First-principles data

According to r2SCAN, intermetallic Sc₂VFe₃ (P6₃/mmc) has a maximum ρλ over the transport axes of 21.8 ×10⁻¹⁶ Ω m² and a spin polarisation of the current of 45 %.

According to r2SCAN, intermetallic Zr₂Mo (Fd3̄m) has an ε2 at 0.5 eV excluding the intraband (Drude) term of 100, an ε2 at 0.75 eV excluding the intraband (Drude) term of 61, an ε2 at 1 eV excluding the intraband (Drude) term of 54, an ε2 at 1.25 eV excluding the intraband (Drude) term of 55, an ε2 at 1.5 eV excluding the intraband (Drude) term of 49 and an ε2 at 2 eV excluding the intraband (Drude) term of 31.

At the r2SCAN level, intermetallic RhAu₄ (I4/m) shows an ε2 at 3 eV excluding the intraband (Drude) term of 13 and an ε2 at 5 eV excluding the intraband (Drude) term of 5.5.

At the r2SCAN+rVV10 level, the (10-11) surface of Li4PbTe3 (R-3m) shows a specific surface energy of 0.4 J/m^2.

According to r2SCAN+rVV10, TeO2 (P-1) has a stiffness matrix element C45 of -1.4 GPa, a stiffness matrix element C46 of 16.5 GPa and a stiffness matrix element C56 of 1.8 GPa.

According to r2SCAN+rVV10 with HSE06 band edges, a NdSe(100) contact on Pb₂O₃(101̄) (remark: this method failed a lab check: a barrier's change between two metals on one substrate; 4f levels left out) has an n-type Schottky barrier of 0.122 eV and a p-type Schottky barrier of 1.87 eV.

At the r2SCAN+rVV10 level, the (010) ScNH₃Br₃ surface (P1̄) (Br termination above Br) shows a Br surface-atom displacement along the outward normal, referenced to the slab center of -0.01 Å.

According to r2SCAN, Sn substituting for In (Sn_{In}) in intermetallic Ni₂Au₂In (C2/c) (1 of 6 replaced) has a substitutional energy of 0.1 eV.

At the r2SCAN level, a neutral Rh monovacancy (V_{Rh}) in intermetallic Mg₃RhAg (Cmcm) (periodic cell with 30 atoms) shows an electronic DOS in a window of about ±0.4 eV centered on the Fermi energy of 0.364 states/eV per atom.

At the r2SCAN level, IrPd3Ga4 (R3) shows an ε2 at 0.5 eV excluding the intraband (Drude) term of 56, an ε2 at 0.75 eV excluding the intraband (Drude) term of 29, an ε2 at 1 eV excluding the intraband (Drude) term of 16, an ε2 at 1.25 eV excluding the intraband (Drude) term of 18, an ε2 at 1.5 eV excluding the intraband (Drude) term of 19 and an ε2 at 2 eV excluding the intraband (Drude) term of 16.

According to r2SCAN, wolfram (Im3̄m) (ε_[111] = +1%, uniaxial) has an electrical resistivity at 300 K of 5 μΩ·cm. Measurements on unstrained W (Im-3m) find a resistivity of 5.5 μΩ cm (bulk value).

According to r2SCAN, cesium cadmium fluoride (Cs₂CdF₅) (P4/mmm) has a net spin moment of 0.1 Bohr magnetons per atom.

According to r2SCAN+U+rVV10, potassium titanium iodide (KTiI₃) (P1) has an average K Bader charge of 0.85 e, an average Ti Bader charge of 1.36 e and an average I Bader charge of -0.74 e.

According to r2SCAN, intermetallic Sc₂IrPdIn₄ (Amm2) has a width of the photon-energy range with hyperbolic dispersion of 0.00 eV and a mean imaginary part of the interband dielectric function from 800 to 2500 nm of 34.

According to MS0, intermetallic AgLaCu (P4/nmm) has an E_form of -0.2 eV/atom.

According to r2SCAN+rVV10, amorphous B42Si30C21H7 at 2.500 g/cm³ (remark: a learned potential made the glass) has a Cahill-Watson-Pohl minimum thermal conductivity at T = 300 K of 1.7 W/mK, a high-T Cahill-Watson-Pohl minimum thermal conductivity of 2.6 W/mK, a longitudinal sound speed cL of 10.2 km s⁻¹ and a shear wave velocity of 6.17 km s⁻¹.